DFT results

## Na4Pd(PO4)2 (C2/m)
r2SCAN meta-GGA results
hole effective mass at 20° from the normal to the ab plane: 37 m0

## Sr4V2O9 (P-3c1)
r2SCAN meta-GGA results
m* of holes parallel to the (001) plane: 18 m0

## KPbTbCl6 (P-31c)
r²SCAN+rVV10 results
m* of holes parallel to the (001) plane: 12 m0
hole effective mass along c: 14 m0

## MgVO3 (Cmcm)
r²SCAN+U results
hole effective mass along c: 19 m0

## Ni4B2S6O25 (P-3)
r²SCAN+U results
m* of holes parallel to the (001) plane: 10 m0
hole effective mass along c: 19 m0

## K4P21I (Cmcm)
r²SCAN+rVV10 results
hole effective mass along c: 1.2 m0
m*h,b: 1.5 m0
hole eff. mass (a direction): 3.8 m0

## SrGeTe3 (P2_1/c)
r²SCAN+rVV10 results
effective mass of holes in the [10−1] direction: 0.27 m0
m*h,b: 2.7 m0
hole effective mass along a direction 3° from [101]: 3.2 m0

## BaPaTaS6 (P-31c)
r²SCAN+rVV10 results
m* of holes parallel to the (001) plane: 1.4 m0
hole effective mass along c: 1.9 m0

## C13H19Cl2NO (P-1)
r²SCAN+rVV10 results
hole effective mass along a direction 5° from [11−1]: 6.1 m0
hole effective mass along a direction 25° from [1−11]: 14 m0

## CrUF6 (C2/m)
r²SCAN+U results
effective mass of holes at 6° to the bc-plane normal: 2.1 m0
m*h,b: 23 m0
effective hole mass along a direction tilted 6° from the c axis: 28 m0

## V2Co2GaSb (I-42d)
r2SCAN meta-GGA results
m* of holes parallel to the (001) plane: 1.7 m0
hole effective mass along c: 2.5 m0

## MgGa2I8 (C2/m)
r²SCAN+rVV10 results
m*h,b: 0.76 m0
hole effective mass at 11° from the normal to the ab plane: 3.2 m0
hole eff. mass (11° from a): 5.4 m0

## BaSnP2Se8 (P-3)
r²SCAN+rVV10 results
m* of holes parallel to the (001) plane: 0.99 m0
hole effective mass along c: 1.9 m0

## Ag2PO4 (P-1)
r2SCAN meta-GGA results
hole effective mass along a direction 18° from [1−11]: 1.4 m0
hole effective mass along a direction 11° from [10−1]: 6.3 m0
hole effective mass along a direction 23° from [110]: 25 m0

## Cs3KZn2Sn2 (Pm)
r2SCAN meta-GGA results
hole eff. mass (a direction): 1.2 m0
m*h,b: 1.6 m0
hole effective mass perpendicular to the ab plane: 5.6 m0

## Cs2SnAs2Se9 (P21)
r²SCAN+rVV10 results
hole effective mass at 6° from the normal to the ab plane: 1.4 m0
hole eff. mass (6° from a): 3.7 m0
m*h,b: 7.1 m0

## Hg3ZrSe2Br6 (P2_1/c)
r²SCAN+rVV10 results
hole eff. mass (2° from a): 1.4 m0
m*h,b: 3.4 m0
hole effective mass at 2° from the normal to the ab plane: 5.3 m0

## LaPO4 (Cmcm)
r2SCAN meta-GGA results
hole eff. mass (a direction): 1.9 m0
m*h,b: 4.4 m0
hole effective mass along c: 8.7 m0

## Tl3In(AsO4)2 (C2/m)
r2SCAN meta-GGA results
hole effective mass at 2° from the normal to the ab plane: 1.1 m0
hole eff. mass (2° from a): 2.3 m0
m*h,b: 2.8 m0

## Tl2CdSnCl6 (R-3)
r²SCAN+rVV10 results
m* of holes parallel to the (001) plane: 0.90 m0
hole effective mass along c: 1.1 m0

## Ba4GaON3 (Pbca)
r2SCAN meta-GGA results
hole effective mass along c: 0.97 m0
hole eff. mass (a direction): 0.97 m0

## C12H11NO6 (P-1)
r²SCAN+rVV10 results
hole effective mass mh* at 18° from the b* axis: 7.3 m0
hole eff. mass (18° from a): 11 m0

## CsBaSb (P4/nmm)
r²SCAN+rVV10 results
m* of holes parallel to the (001) plane: 0.93 m0
hole effective mass along c: 2.7 m0

## BaSrCr2O8 (R-3)
r2SCAN meta-GGA results
m* of holes parallel to the (001) plane: 6.7 m0
hole effective mass along c: 3.5 m0

## KPb2SbCl8 (P2/m)
r²SCAN+rVV10 results
hole effective mass along a direction 9° from [101]: 0.56 m0
hole effective mass along a direction 10° from [10−1]: 1.1 m0
m*h,b: 1.3 m0

## Tl2PO3 (Pbca)
r2SCAN meta-GGA results
hole eff. mass (a direction): 0.90 m0
hole effective mass along c: 3.8 m0
m*h,b: 5.7 m0

## CuZn2AlTe4 (I-42m)
r²SCAN+rVV10 results
m* of holes parallel to the (001) plane: 0.57 m0
hole effective mass along c: 0.55 m0

## C4H2N5O6Rb (Pc)
r²SCAN+rVV10 results
effective mass of holes at 18° to the bc-plane normal: 8.1 m0
m*h,b: 15 m0

## K2NiPd3F12 (P1)
r²SCAN+U results
hole effective mass along a direction 2° from [1−1−1]: 0.48 m0
hole effective mass along a direction 3° from [1−11]: 16 m0
hole effective mass along a direction 17° from [11−1]: 29 m0

## CaYO(BO3) (Pnma)
r2SCAN meta-GGA results
hole effective mass along c: 1.4 m0
hole eff. mass (a direction): 4.5 m0
m*h,b: 7.4 m0

## RbNp2Br7 (Cmmm)
r²SCAN+rVV10 results
hole effective mass along c: 2.6 m0
hole eff. mass (a direction): 4.9 m0
m*h,b: 35 m0

## Cs2RbPaO4 (P2/m)
r2SCAN meta-GGA results
hole effective mass along a direction 12° from [10−1]: 1.0 m0
hole effective mass along a direction 14° from [101]: 4.6 m0
m*h,b: 5.5 m0